Calculated properties

Hf₂Nb₂C₃ in C2/m | DFT (r2SCAN) | density 10.26 g/cm³ | mean distance to the nearest neighbour 2.199 Å | lattice constant a 10.80 Å | lattice constant b 3.234 Å | lattice constant c 5.508 Å | β of the conventional cell 103.1 °
NiPdAu₂Sb₈ in I4/mmm | DFT (r2SCAN) (remark: without LO-TO splitting) | highest zone-center phonon frequency 138 cm-1
CdN₃ in P2₁/c | PET-OMat-S+D3(BJ) (machine-learned potential) | shear modulus (Hill average) 19.34 GPa | Young's modulus (Hill average) 50.32 GPa | Poisson's ratio (Hill average) 0.301
Ca₂Ir₅Ga₄ in Fmmm | DFT (r2SCAN) | volume 18.3 Å³/atom
SrPdZn₄ in Pmma | DFT (r2SCAN) | quadrupole coupling size (Pd) 102 MHz | highest NQR line (Pd) 27.8 MHz
SrAg₂ZrF₈ in Pmmm | DFT (r2SCAN) | shear modulus 23.3 GPa | Young's modulus 63.3 GPa | Poisson ratio 0.36 | density 5.18 g/cm³ | hydrostatic bulk modulus 72.0 GPa | universal anisotropy index 0.77
CaGaF5 in C2/c | DFT (r2SCAN) | elastic constant (C46) -12.6 GPa
UNiB4 in I4/mmm, C substituting for B (3-fold site), 1 in 32 | DFT (LDA) (remark: doubtful: it includes the strain energy of another functional's geometry) | substitution energy 0.84 eV
Ti₃Ni₄(112̄0) surface in R3̄, terminated by a half-occupied layer of Ni over Ti | DFT (r2SCAN) | surface energy 2.13 J/m2
Ba₆HfO₈ in Fm3̄m | hybrid DFT (HSE06) | calculated least direct gap 3.81 eV
Hf3ZrSn2C2 in P3m1 | DFT (r2SCAN) | electrons per atom (filled shells, Hf 5d) 3.0 | electrons per atom (filled shells, Zr 4d) 3.0 | band centre from the Fermi level (filled shells, Zr 4d) -2.85 eV | electrons per atom (filled shells, Sn 5s) 1.4 | band centre from the Fermi level (filled shells, Sn 5s) -7.84 eV | electrons per atom (filled shells, Sn 5p) 2.8
NiFeSi₂O₆ in C2/c | r²SCAN+U | energy above hull 4 meV/atom | density 4.25 g/cm³
La₃AsS₆ in Cmc2₁, hole carriers | r²SCAN + SOC | highest power factor over relaxation time (300 K) 10 ×10¹⁰ W/(m K² s) | highest power factor over relaxation time (600 K) 14 ×10¹⁰ W/(m K² s) | highest power factor over relaxation time (900 K) 14 ×10¹⁰ W/(m K² s)
HgZn₂Se₃ in Cc | DFT (r2SCAN) | net magnetic moment 0.00 μB/atom
single-layer PtTe₂ supported on NiAl(110) | r²SCAN+rVV10 | unrelaxed work of separation 1.085 J/m² | spacing 2.554 Å | work function of the contact 4.908 eV | change of vacuum level on adding the sheet -0.308 eV
Sr₆ZrO₈ in Fm3̄m | DD-RSH-CAM with spin-orbit coupling | calculated band gap 6.91 eV
BaAu₁₂Ga₆ in R3̄m | DFT (r2SCAN) | interband ε2 (0.5 eV) 120 | interband ε2 (0.75 eV) 77 | interband ε2 (1 eV) 59 | interband ε2 (1.25 eV) 41 | interband ε2 (1.5 eV) 27 | interband ε2 (2 eV) 15
Ba₃Sb₂O₆ in P1̄, hole carriers | HSE06 + SOC (remark: The holes are so heavy that they may hop rather than move in bands, which the calculation assumes) | highest power factor over relaxation time (300 K) 2.3 ×10¹⁰ W/(m K² s) | highest power factor over relaxation time (600 K) 1.8 ×10¹⁰ W/(m K² s) | highest power factor over relaxation time (900 K) 1.5 ×10¹⁰ W/(m K² s)
Ga₅In₃N₈ in P3m1 | DFT-PBEsol | lowest optical phonon at the zone centre (negative if imaginary) 42.21 cm⁻¹
bismuth sesquioxide (Bi₂O₃) in R3̄c | DFT (r2SCAN) | density 9.58 g/cm³ | energy above competing phases 44 meV/atom | cohesive energy 3.86 eV/atom; vs experiment: Bi2O3 (P21/c): cohesive energy = 1735.6 kJ/mol (298 K, enthalpy of atomisation at 298.15 K); Bi2O3 (bismite, P21/c): density = 9.37 g/cm³
Sc₃Co₂In in P4/mmm | DFT (r2SCAN) (remark: metallic, and in good metals electrons carry most of the heat) | bulk over shear modulus 1.50 | longitudinal sound speed 5.45 km/s | transverse sound speed 3.24 km/s | mean sound speed 3.59 km/s | Debye temperature 408 K | minimum lattice thermal conductivity 0.97 W/(m K)
Ge₃H₁₂GaN in R3m | PET-MAD-S 1.6+D3(BJ) (machine-learned potential) | lowest optical phonon at the zone centre (negative if imaginary) -88.91 cm⁻¹
CrLi₈ in I4/mmm, with the lattice vectors of CrAu₈ | MACE-MPA-0 (machine-learned potential) | lowest optical phonon at the zone centre (negative if imaginary) 133.4 cm⁻¹
CaRh₆SiAs₃ in P6̄m2 | DFT (r2SCAN) (remark: metallic, and in good metals electrons carry most of the heat) | bulk over shear modulus 2.47 | longitudinal sound speed 5.72 km/s | transverse sound speed 2.94 km/s | mean sound speed 3.29 km/s | Debye temperature 395 K | minimum lattice thermal conductivity 1.1 W/(m K)